When the (100) surface of Co2NiAg (I4/mmm) (5.4 Å film) is calculated with DFT (PBEsol), the electron work function is 4.74 eV. When Cr$_{2}$AlBa$_{2}$F$_{11}$ (P3$_{2}$, trigonal) is calculated with r²SCAN+U, the mean Bader basin volume V$_{Bader}$ of Ba is 23.8 Å3, the mean Bader basin volume V$_{Bader}$ of Al is 3.0 Å3, the mean Bader basin volume V$_{Bader}$ of Cr is 11.1 Å3 and the mean Bader basin volume V$_{Bader}$ of F is 13.8 Å3. When Al$_{10}$Si$_{2}$O$_{19}$ (Pm, monoclinic) is calculated with DFT (r2SCAN) (remark: signs depend on the cell's orientation), the e31 coefficient is -0.08 C/m², the e32 coefficient is 0.06 C/m², the e33 coefficient is -0.39 C/m² and the e35 coefficient is 0.02 C/m². We ran DFT (PBEsol) on Pd$_{8}$Ir (I4/mmm, tetragonal) (remark: without LO-TO splitting) and found that its highest Γ-point phonon frequency is 209 cm-1. We ran DFT (r2SCAN) on Fe$_{2}$SeS$_{3}$ (Pm, monoclinic) (remark: signs depend on the cell's orientation) and found that its Pockels tensor component r$_{21}$ is -0.52 pm/V, its Pockels tensor component r$_{11}$ is -0.52 pm/V, its Pockels tensor component r$_{31}$ is -0.36 pm/V, its Pockels tensor component r$_{13}$ is -0.35 pm/V, its Pockels tensor component r$_{62}$ is -0.32 pm/V and its Pockels tensor component r$_{23}$ is -0.28 pm/V. We ran r²SCAN+D3(BJ)-ATM on the (010) surface of ScZrZn3 (Cmcm) (12.7 Å film) and found that its surface formation energy is 1.41 J/m^2. We ran DFT (r2SCAN) on Zn$_{4}$Pd$_{5}$Fe (P4/mmm, tetragonal) and found that its second-order elastic constant C$_{11}$ is 214 GPa, its second-order elastic constant C$_{12}$ is 101 GPa, its second-order elastic constant C$_{13}$ is 149 GPa, its second-order elastic constant C$_{33}$ is 192 GPa, its second-order elastic constant C$_{44}$ is 87.5 GPa and its second-order elastic constant C$_{66}$ is 57.2 GPa. When Bi$_{3}$Mg$_{4}$K (P4/mmm, tetragonal) is calculated with r²SCAN+rVV10, the effective mass of electrons is 0.41 m_0. When MgGeAs$_{2}$ (I$\bar{4}$2d, tetragonal) (bands: hse06, direction: fastest, kelvin: 300, field: 100, length: 50, deformation: 0.5) is calculated with ensemble Monte Carlo (on r²SCAN's valleys corrected by HSE06, with an input set by hand) (remark: with an input chosen by hand), the electron ⟨v⟩ over the first 50 nm travelled at F = 100 kV/cm is 2.37 10⁷ cm/s and the electron drift mobility in the field direction from Monte Carlo simulation is 4100 cm² V⁻¹ s⁻¹. When Sn$_{2}$Rh$_{8}$Ti (Immm, orthorhombic) is calculated with DFT (r2SCAN), the volume-normalised absorption cross-section of a small spherical particle in water over 400–700 nm is 9.5 μm²/μm³ and the volume-normalised absorption cross-section of a small spherical particle in water over 700–1350 nm is 2.7 μm²/μm³. We ran DFT (r2SCAN) on NaTlCrO4 (P21/m) and found that its energy separation between the two highest valence bands is 0.23 eV. When Ta4N5 (I4/m) is calculated with DFT (r2SCAN), the free-carrier plasma energy without interband screening is 5.39 eV, the minimum unscreened ħω_p over polarizations is 2.97 eV, the lowest-energy plasmon is 3.05 eV, the onset of interband transitions is 0.80 eV, the above-plasmon transparency window width is 0.00 eV and the plasmonic FOM (−Re ε/Im ε) at 633 nm is 0.05.